Computed values

r²SCAN predicts that SrC$_{6}$ in P6$_{3}$/mmc, #194 has a bulk modulus of 146 GPa.
r²SCAN gives Sn$_{2}$IF$_{3}$ in C222$_{1}$, #20 an electronic permittivity of 4.48, an ionic permittivity of 22.2, a refractive index of 2.12, a birefringence of 0.205, a reflectance below the gap of 0.128 and an electronic polarisability of 18.0 Å³ per formula unit.
a dielectric-dependent hybrid with spin–orbit coupling gives the PbTiO$_{3}$–K$_{0.5}$Ag$_{0.5}$NbO$_{3}$ heterointerface (substrate: PbTiO$_{3}$(001)) a hole barrier from the first layer into the second of 0.653 eV, a computed first layer's gap of 2.467 eV and a computed second layer's gap of 2.703 eV.
SOGGA11 predicts that Pt2Cu3Al2 in R3m (remark: doubtful: it includes the strain energy of another functional's geometry) has an energy of formation of -0.24 eV/atom.